Computed values

CrVO3 [R3c, no. 161], start: r²SCAN; spin-polarised G0W0 from r²SCAN (with r²SCAN+U's spin-orbit coupling added); Eg (r²SCAN+G₀W₀+SOC): 1.47 eV; energy separation between spin-up and spin-down conduction band minima from single-shot GW on r2SCAN with SOC: 0.00 eV; energy of the lowest unoccupied d level above the conduction band minimum (G0W0 on r2SCAN, with SOC): 0.00 eV
ZnMnFe4O8 [F-43m, no. 216], start: r²SCAN; spin-polarised G0W0 from r²SCAN (with r²SCAN+U's spin-orbit coupling added); Eg (r²SCAN+G₀W₀+SOC): 1.69 eV; energy separation between spin-up and spin-down conduction band minima from single-shot GW on r2SCAN with SOC: 1.79 eV; energy of the lowest unoccupied d level above the conduction band minimum (G0W0 on r2SCAN, with SOC): 0.00 eV